Calculated properties

r²SCAN, harmonic predicts that TlK3F4 in #160 has a zero-point energy (r2SCAN) of 26.3 meV per atom, a phonon entropy at 298 K calculated with r2SCAN of 303.2 J/(mol K) and a harmonic heat capacity CV at 298 K (r2SCAN) of 190.4 J/(mol K).